monoclinic Sc$_{2}$Si$_{2}$O$_{7}$(110) with a rock-salt KF(100) overlayer was studied in r2SCAN+rVV10 with HSE06 band edges, where its hole barrier from KF into Sc$_{2}$Si$_{2}$O$_{7}$ equals -2.01 eV and its electron barrier from Sc$_{2}$Si$_{2}$O$_{7}$ into KF equals 0.00309 eV.
Within r2SCAN+rVV10 with HSE06 band edges, defect chalcopyrite ZnIn$_{2}$Te$_{4}$(100) with a pyrite-type RuSe$_{2}$(100) overlayer is found to have a hole barrier from RuSe$_{2}$ into ZnIn$_{2}$Te$_{4}$ of -0.511 eV and an electron barrier from ZnIn$_{2}$Te$_{4}$ into RuSe$_{2}$ of -0.730 eV.
orthorhombic CaSO$_{4}$(001) with a hexagonal ZnO(10$\bar{1}$0) overlayer was studied in r2SCAN+rVV10 with HSE06 band edges, where its hole barrier from ZnO into CaSO$_{4}$ equals 1.66 eV and its electron barrier from CaSO$_{4}$ into ZnO equals -4.04 eV.
Within r2SCAN+rVV10 with HSE06 band edges, benitoite-type BaTiSi$_{3}$O$_{9}$(0001) with a hexagonal ZnO(0001)B overlayer, coincidence cell 2 is found to have a hole barrier from ZnO into BaTiSi$_{3}$O$_{9}$ of 0.879 eV and an electron barrier from BaTiSi$_{3}$O$_{9}$ into ZnO of -1.67 eV.
Within r2SCAN+rVV10 with HSE06 band edges, cubic PbSe(100) with a monoclinic XeF$_{3}$(010) overlayer is found to have a hole barrier from XeF$_{3}$ into PbSe of -1.77 eV.
Pna21 BeSiN2(100) on P21 Te2O5(10-1) was studied in r2SCAN+rVV10 with HSE06 band edges, where its hole barrier from BeSiN$_{2}$ into Te$_{2}$O$_{5}$ equals 0.72 eV and its electron barrier from Te$_{2}$O$_{5}$ into BeSiN$_{2}$ equals 3.89 eV.
Within r2SCAN+rVV10 with HSE06 band edges, wurtz-stannite Cu$_{2}$CdSiS$_{4}$(110) with a tetragonal SnO$_{2}$(100) overlayer is found to have a hole barrier from SnO$_{2}$ into Cu$_{2}$CdSiS$_{4}$ of -2.84 eV and an electron barrier from Cu$_{2}$CdSiS$_{4}$ into SnO$_{2}$ of -2.34 eV.
Pm-3m CsBr(110) on P63/mmc MoTe2(0001) was studied in r2SCAN+rVV10 with HSE06 band edges, where its hole barrier from CsBr into MoTe$_{2}$ equals -1.34 eV and its electron barrier from MoTe$_{2}$ into CsBr equals 3.02 eV.
Within r2SCAN+rVV10 with HSE06 band edges, P4/nmm SrHCl(001) on Pm-3m SrTiO3(100), fit 4 is found to have a hole barrier from SrHCl into SrTiO$_{3}$ of -0.0598 eV and an electron barrier from SrTiO$_{3}$ into SrHCl of 1.65 eV.
Within r2SCAN+rVV10 with HSE06 band edges, cubic GaP(110) with a cubic GaAs(110) overlayer is found to have a hole barrier from GaAs into GaP of 0.60 eV.
tetragonal InGaSb$_{2}$(112) [zincblende (110)] with a chalcopyrite AgAlTe$_{2}$(110) overlayer, coincidence cell 2 was studied in r2SCAN+rVV10 (remark: not checked against measurements), where its hole barrier from AgAlTe$_{2}$ into InGaSb$_{2}$ equals -0.73 eV and its electron barrier from InGaSb$_{2}$ into AgAlTe$_{2}$ equals 1.00 eV.
Within r2SCAN+rVV10 with HSE06 band edges, tetragonal BaAu$_{2}$O$_{4}$(100) with a wurtz-stannite Cu$_{2}$HgSiS$_{4}$(110) overlayer is found to have a hole barrier from Cu$_{2}$HgSiS$_{4}$ into BaAu$_{2}$O$_{4}$ of 0.77 eV and an electron barrier from BaAu$_{2}$O$_{4}$ into Cu$_{2}$HgSiS$_{4}$ of -0.59 eV.
Within r2SCAN+rVV10 with HSE06 band edges, monoclinic Al$_{2}$O$_{3}$(100) with a monoclinic MgGeO$_{3}$(110) overlayer is found to have a hole barrier from MgGeO$_{3}$ into Al$_{2}$O$_{3}$ of -0.23 eV and an electron barrier from Al$_{2}$O$_{3}$ into MgGeO$_{3}$ of -2.29 eV.
tetragonal Ga$_{2}$AsP(100) [zincblende (110)] with a tetragonal InGaP$_{2}$(100) [zincblende (110)] overlayer was studied in r2SCAN+rVV10 (remark: not checked against measurements), where its hole barrier from InGaP$_{2}$ into Ga$_{2}$AsP equals -0.13 eV and its electron barrier from Ga$_{2}$AsP into InGaP$_{2}$ equals -0.14 eV.
Within HSE06, tetragonal CuInS$_{2}$(101) with a cubic CuI(110) overlayer (remark: this method missed its lab check) is found to have a hole barrier from CuI into CuInS$_{2}$ of 0.47 eV and an electron barrier from CuInS$_{2}$ into CuI of 1.82 eV. In experiments on the interface of CuI with CuInS2, the valence band offset is 0.1 eV (in size, core-level XPS).
Within r2SCAN+rVV10 with HSE06 band edges, tetragonal XeIF$_{7}$(112) with a cubic HfO$_{2}$(110) overlayer is found to have a hole barrier from HfO$_{2}$ into XeIF$_{7}$ of 1.24 eV and an electron barrier from XeIF$_{7}$ into HfO$_{2}$ of 1.98 eV.
cubic ErNiSb(110) with a cubic GaAs(110) overlayer was studied in r2SCAN+rVV10 with HSE06 band edges (remark: 4f levels left out), where its hole barrier from GaAs into ErNiSb equals -0.28 eV and its electron barrier from ErNiSb into GaAs equals 0.63 eV.
Within r2SCAN+rVV10 with HSE06 band edges, P-43m Cu3TaTe4(110) on R-3m Ca2PI(10-14) is found to have a hole barrier from Cu$_{3}$TaTe$_{4}$ into Ca$_{2}$PI of 0.424 eV and an electron barrier from Ca$_{2}$PI into Cu$_{3}$TaTe$_{4}$ of -0.268 eV.
tetragonal BaMoO$_{4}$(001) with a cubic Si(100) overlayer was studied in r2SCAN+rVV10 with HSE06 band edges, where its hole barrier from Si into BaMoO$_{4}$ equals 4.25 eV and its electron barrier from BaMoO$_{4}$ into Si equals -0.16 eV.
Within r2SCAN+rVV10 with HSE06 band edges, orthorhombic SrHfO$_{3}$(010) with a cubic KZnF$_{3}$(100) overlayer is found to have a hole barrier from KZnF$_{3}$ into SrHfO$_{3}$ of -1.81 eV and an electron barrier from SrHfO$_{3}$ into KZnF$_{3}$ of -1.18 eV.
hexagonal BeO(10$\bar{1}$0) with an anti-Ruddlesden-Popper Ca$_{4}$P$_{2}$O(001) overlayer, coincidence cell 2 was studied in r2SCAN+rVV10 with HSE06 band edges, where its hole barrier from Ca$_{4}$P$_{2}$O into BeO equals 3.72 eV and its electron barrier from BeO into Ca$_{4}$P$_{2}$O equals -3.84 eV.
Within r2SCAN+rVV10 with HSE06 band edges, cubic ZnGa$_{2}$O$_{4}$(110) with a tetragonal AlGaAs$_{2}$(112) [zincblende (110)] overlayer is found to have a hole barrier from AlGaAs$_{2}$ into ZnGa$_{2}$O$_{4}$ of 2.98 eV and an electron barrier from ZnGa$_{2}$O$_{4}$ into AlGaAs$_{2}$ of 0.31 eV.
Within r2SCAN+rVV10 with HSE06 band edges, hexagonal BeO(10$\bar{1}$0) with a cubic InP(100) overlayer is found to have a hole barrier from InP into BeO of 3.34 eV and an electron barrier from BeO into InP of -4.87 eV.
Within r2SCAN+rVV10 with HSE06 band edges, orthorhombic MoO$_{3}$(100) with a hexagonal GaN(11$\bar{2}$0) overlayer is found to have a hole barrier from GaN into MoO$_{3}$ of 2.33 eV and an electron barrier from MoO$_{3}$ into GaN of 2.32 eV.